First-principles data

Within PBEsol, cubic CuLi2Sb (space group F-43m, cubic) is found to have a density ρ of 5.43 g/cm^3 and a formation energy with respect to competing phases of 23 meV per atom.

Within r2SCAN, hexagonal N6TiW3 (space group P6_3/mcm, hexagonal) is found to have a density ρ of 10.24 g/cm^3, a cohesive energy per atom of 6.46 eV/atom and a density of states at the Fermi level of 0.14 per eV per atom.

tetragonal Al4CrFe (space group P4/mmm, tetragonal) was studied in r2SCAN, where its density ρ equals 4.48 g/cm^3, its formation energy with respect to competing phases equals 45 meV per atom, its cohesive energy per atom equals 3.94 eV/atom and its density of states at the Fermi level equals 0.10 per eV per atom.

tetragonal Cu2HgSnTe4 (space group I-42m, tetragonal) was studied in r2SCAN, where its density ρ equals 6.57 g/cm^3, its formation energy with respect to competing phases equals 1 meV per atom, its cohesive energy per atom equals 2.76 eV/atom and its density of states at the Fermi level equals 0.03 per eV per atom. As measured, Cu2HgSnTe4 (I-42m) has a density of 6.66 g/cm³ (tetragonal, directly measured, not X-ray).

Within r2SCAN+rVV10, amorphous Zr0.59Y0.31Ta0.1O1.895 (remark: a learned potential made the glass) is found to have a density ρ of 5.77 g/cm^3.

Within PBEsol, orthorhombic AsCuNa2 (space group Cmcm, orthorhombic) is found to have a density ρ of 3.74 g/cm^3 and a formation energy with respect to competing phases of -26 meV per atom.

Pb2Sc6N3S2 (space group P-3m1) was studied in r2SCAN, where its density ρ equals 5.88 g/cm^3, its formation energy with respect to competing phases equals 100 meV per atom, its cohesive energy per atom equals 5.50 eV/atom and its density of states at the Fermi level equals 0.49 per eV per atom.

Within r2SCAN+rVV10, orthorhombic AlAs2CsLi4S (space group Cmce, orthorhombic) is found to have a density ρ of 3.34 g/cm^3, a formation energy with respect to competing phases of 12 meV per atom and a cohesive energy per atom of 3.26 eV/atom.

TaFe2As3 (space group Pmn21) was studied in r2SCAN+rVV10, where its density ρ equals 9.45 g/cm^3, its formation energy with respect to competing phases equals 64 meV per atom, its cohesive energy per atom equals 4.83 eV/atom and its density of states at the Fermi level equals 0.16 per eV per atom.

orthorhombic MgPSbSn (space group I2_12_12_1, orthorhombic) was studied in HSE06, where its density ρ equals 4.197 g/cm^3, its average nearest-neighbor distance equals 2.621 Å, its lattice constant a equals 6.106 Å, its cell parameter along the b axis equals 6.278 Å, its lattice parameter c equals 12.21 Å and its mean bond length between the Sb site and its 4 nearest neighbours equals 2.784 Å.

Within r2SCAN+rVV10, amorphous As40Ge20Te40 (remark: a learned potential made the glass) is found to have a density ρ of 5.182 g/cm^3, a Young's modulus E of 23.503 GPa, an average CN of 2.810, a mean bond length ⟨d⟩ of 2.580 Å and a formation energy per atom of 0.082 eV/atom.

monoclinic BO3W (space group C2/c, monoclinic) was studied in r2SCAN, where its density ρ equals 9.36 g/cm^3, its formation energy with respect to competing phases equals 113 meV per atom, its cohesive energy per atom equals 6.64 eV/atom and its density of states at the Fermi level equals 0.07 per eV per atom.

tetragonal Au2HgSe4Si (space group I-42m, tetragonal) was studied in r2SCAN, where its density ρ equals 7.639 g/cm^3, its average nearest-neighbor distance equals 2.435 Å, its lattice constant a equals 5.935 Å, its lattice parameter c equals 11.58 Å and its mean bond length between the Au site and its 4 nearest neighbours equals 2.597 Å.

ThPd5Au2 (space group I4/mmm) was studied in r2SCAN, where its density ρ equals 13.89 g/cm^3, its formation energy with respect to competing phases equals -3 meV per atom, its cohesive energy per atom equals 4.74 eV/atom and its density of states at the Fermi level equals 0.21 per eV per atom.

Within r2SCAN+U+rVV10, trigonal NiO6SbSc2 (space group P-31m, trigonal) is found to have a density ρ of 4.97 g/cm^3, a formation energy with respect to competing phases of 336 meV per atom and a density of states at the Fermi level of 0.18 per eV per atom.

hexagonal Cd2Dy (space group P6/mmm, hexagonal) was studied in r2SCAN, where its density ρ equals 8.93 g/cm^3, its formation energy with respect to competing phases equals -30 meV per atom and its density of states at the Fermi level equals 0.65 per eV per atom.